Compound	Symmetry	Method	Result
orthorhombic Zr₃W₂N₈	No. 64	DFT (r2SCAN)	unit-cell volume (52 atoms) 699.4 Å³
NiAs-type NbS	P63/mmc	DFT (r2SCAN)	unit-cell volume (4 atoms) 62.43 Å³
trigonal BeZn₃Te₄	No. 156	DFT (LDA)	unit-cell volume 202.8 Å³; number of atoms in the cell 8; volume per atom 25.35 Å³
MgS	F-43m	DFT (r2SCAN)	unit-cell volume (Z = 4) 181.6 Å³
cubic Ba₂TiGeO₆	No. 225	DFT (LDA)	unit-cell volume (Z = 4) 478.2 Å³
HfSnS4	Cmmm	PET-OMat-S (machine-learned potential)	unit-cell volume (Z = 2) 280.3 Å³
beta-LiAlH₄	-	DFT (PBE)	unit-cell volume (Z = 4) 214.6 Å³; volume per atom 8.940 Å³
CoCrO(PO4)	C2/c	PBE+U	unit-cell volume (Z = 4) 358.1 Å³